Computed values

In3Au2SbP4 (space group Cm) by GGA-PBEsol => unit-cell volume (20 atoms) 403.3 Å³
ZnAl10O16 (space group Cm) by r²SCAN => unit-cell volume (54 atoms) 501.7 Å³
Mn3ZnP2 (space group P-4m2) by r²SCAN => unit-cell volume 90.90 Å³, number of formula units Z 1
AlCu11 (space group C2/m) by r²SCAN => unit-cell volume 279.7 Å³, number of formula units Z 2
Mg8RuRh3Ir2Au2 (space group Pm) by r²SCAN => unit-cell volume (16 atoms) 243.0 Å³
CaMg2 (space group I4/mmm) by r²SCAN => unit-cell volume (Z = 2) 168.8 Å³, volume per atom 28.13 Å³
RuSi2 (space group P4/mmm) by r²SCAN => unit-cell volume 42.78 Å³, number of formula units Z 1
Mg2LaSc3Zr2O2 (space group Fmmm) by MACE-MPA-0 (machine-learned potential) => unit-cell volume (40 atoms) 789.9 Å³
AlB2-type BaGa2 (space group P6/mmm) by GGA-PBEsol => unit-cell volume (3 atoms) 83.79 Å³
NbTa8 (space group I4/mmm) by r2SCAN+D3(BJ) => unit-cell volume 320.2 Å³, number of atoms in the cell 18
Ta2W2GeSi7 (space group Imm2) by GGA-PBE => unit-cell volume (24 atoms) 346.5 Å³
La2CuAlO6 (space group R-3) by r²SCAN => unit-cell volume (hexagonal axes, 30 atoms) 339.0 Å³
Zn4S2SeTe (space group P3m1) by SevenNet-0+D3(BJ) (machine-learned potential) => unit-cell volume 179.1 Å³, number of formula units Z 1
ZrPt2S3Se3 (space group P3m1) by rVV10 => unit-cell volume (Z = 1) 195.0 Å³, volume per atom 21.67 Å³
Fe3Ir (space group P4/mmm) by PET-OMat-S (machine-learned potential) => unit-cell volume (4 atoms) 51.21 Å³
HfVS4 (space group P-6m2) by PBE+D3(BJ) => unit-cell volume (Z = 1) 113.6 Å³, volume per atom 18.94 Å³
NaLu2CuSe4 (space group R3m) by r2SCAN+rVV10 => unit-cell volume (hexagonal axes) 553.7 Å³, number of formula units Z 3
Cu11Sb3 (space group Amm2) by r²SCAN => unit-cell volume 391.4 Å³, number of atoms in the cell 28
La2MgZnN (space group P4/mmm) by HISS => unit-cell volume 114.0 Å³, number of atoms in the cell 5, volume per atom 22.80 Å³
schreibersite (triiron phosphide) by vdW-DF-cx => unit-cell volume (32 atoms) 345.6 Å³
S (space group C2/m) by r2SCAN+D3(BJ) => unit-cell volume 380.6 Å³, number of atoms in the cell 16
Pb3Se2Te (space group P-3m1) by TM => unit-cell volume (Z = 1) 182.5 Å³
Si8CGe7 (space group C2) by GGA-PBEsol => unit-cell volume (Z = 2) 627.5 Å³, volume per atom 19.61 Å³
indium (space group P6/mmm) by GGA-PBEsol => unit-cell volume (1 atom) 26.34 Å³